First-principles data

* VW (space group Fd-3m), +1.5% biaxial strain in the (111) plane, other dimensions held: LDA (VWN) calculated band gap 0.00 eV
* ordered Sr1.5Ca1.5As2Bi (space group P-62m): PET-OMAD-S+D3(BJ) (machine-learned potential) (remark: without LO-TO splitting) highest zone-center phonon frequency 230 cm⁻¹
* ordered CaCuCrTe0.5S2.5 (space group Pm): PBEsol+DMFT largest lasting moment of a d shell in the paramagnet 3.200 μB, largest instantaneous moment of a d shell 3.397 μB
* AuCu3-type PuAl3: r2SCAN absorption of a small sphere in water (400 to 700 nm) 12 μm²/μm³, absorption of a small sphere in water (700 to 1350 nm) 4.0 μm²/μm³
* BaCa2MgSi2O8 (space group P-3), positive charge carriers (holes): r2SCAN + spin-orbit coupling (remark: The holes are so heavy that they may hop rather than move in bands, which the calculation assumes) Seebeck coefficient at 300 K (doping 1e+18 per cm³) 778 μV/K, Seebeck coefficient at 300 K (doping 1e+19 per cm³) 580 μV/K, Seebeck coefficient at 300 K (doping 1e+20 per cm³) 383 μV/K, Seebeck coefficient at 300 K (doping 1e+21 per cm³) 192 μV/K
* La2Ta3O8S2 (space group Pnnm), H at an interstitial site (H_i): r2SCAN with HSE06 band edges transition level above valence band (+1/0) 0.79 eV, transition level below conduction band (+1/0) 1.01 eV, transition level above valence band (0/-1) 1.02 eV, transition level below conduction band (0/-1) 0.78 eV
* Nb3Se2 (space group I4/mmm), 2D form, 3 layers: rVV10 (remark: doubtful) cleavage energy 0.48 J/m²
* Ir2InGa2 (space group I4/mmm): r2SCAN nearest neighbours (Ir–Ga) 2.54 Å, nearest neighbours (Ir–In) 2.91 Å